DFT results

compound	symmetry	functional	remark	result
Pt2SrGeSb	P21/m, #11	r²SCAN	elastically unstable	elastic constant (C44) 17.8 GPa; elastic constant (C55) 38.6 GPa; elastic constant (C66) 4.2 GPa; elastic constant (C15) 7.7 GPa; elastic constant (C25) -10.6 GPa; elastic constant (C35) 3.2 GPa
ZrSc2K2S6	C2/m, #12	r2SCAN+rVV10	-	elastic constant (C46) 8.1 GPa
Sc4InBiN2	P-6m2	r²SCAN	-	elastic constant (C11) 208 GPa; elastic constant (C12) 71.2 GPa; elastic constant (C13) 52.8 GPa; elastic constant (C33) 201 GPa; elastic constant (C44) 54.8 GPa
SnNi4La2Ge3	P-4m2, #115	r²SCAN	-	elastic constant (C11) 192 GPa; elastic constant (C12) 59.8 GPa; elastic constant (C13) 94.0 GPa; elastic constant (C33) 166 GPa; elastic constant (C66) 41.3 GPa